{"formula": "SrAl₂PbO₆", "sg": "R32", "xc": "DFT-PBE", "unit cell volume (hexagonal axes, Z = 3) [Å³]": 331.1, "volume per atom [Å³]": 11.04}
{"formula": "Mg2La2Sb2N", "sg": "I4/mmm", "xc": "DFT (LDA)", "unit-cell volume [Å³]": 320.0, "number of atoms in the cell": 14}
{"formula": "defect stannite HgIn₂Te₄", "xc": "DFT (LDA)", "cell volume V (Z = 2) [Å³]": 461.9}
{"formula": "MgNiP", "sg": "P-6m2", "xc": "SevenNet-0 (machine-learned potential)", "volume of the conventional unit cell [Å³]": 44.58, "number of atoms in the cell": 3}
{"formula": "YBe₂F₇", "sg": "Cmmm", "xc": "DFT-PBE", "cell volume V [Å³]": 858.4, "number of formula units Z": 4}
{"formula": "NZP-type RbTi₂(PO₄)₃", "xc": "revTPSS", "unit cell volume (hexagonal axes, Z = 6) [Å³]": 1448}
{"formula": "KGeP", "sg": "P6₃mc", "xc": "r2SCAN+rVV10", "volume of the conventional unit cell (Z = 2) [Å³]": 148.6, "volume per atom [Å³]": 24.77}
{"formula": "GaAlNP", "sg": "Pmm2", "xc": "DFT-PBEsol", "cell volume V [Å³]": 60.26, "number of formula units Z": 1}
{"formula": "Ca₂MgSi₂O₇", "sg": "P-42₁m", "xc": "vdW-DF-cx", "unit-cell volume (24 atoms) [Å³]": 306.0}
{"formula": "YScInN₃", "sg": "P3m1", "xc": "PET-OMAD-S (machine-learned potential)", "volume of the conventional unit cell [Å³]": 75.80, "number of formula units Z": 1}
{"formula": "VNb₂N₃", "sg": "P-62m", "xc": "PET-OMAD-S (machine-learned potential)", "unit-cell volume (Z = 2) [Å³]": 117.4}
{"formula": "Sn₂PtSe₆", "sg": "R-3", "xc": "rev-vdW-DF2", "conventional cell volume (hexagonal axes) [Å³]": 669.5, "number of atoms in the cell": 27, "volume per atom [Å³]": 24.80}
{"formula": "SrGe2Se3", "sg": "P-3m1", "xc": "r2SCAN+rVV10", "volume of the unit cell [Å³]": 149.3, "number of atoms in the cell": 6}
{"formula": "TiS3", "sg": "Cmcm", "xc": "rVV10", "unit cell volume (16 atoms) [Å³]": 309.2, "volume per atom [Å³]": 19.32}
{"formula": "Ta₂Ni₃", "sg": "P4/nmm", "xc": "DFT (r2SCAN)", "unit cell volume [Å³]": 134.4, "number of atoms in the cell": 10}
{"formula": "LuBiO₄", "sg": "P2/c", "xc": "SevenNet-l3i5 (machine-learned potential)", "remark": "doubtful", "unit cell volume [Å³]": 154.7, "number of atoms in the cell": 12}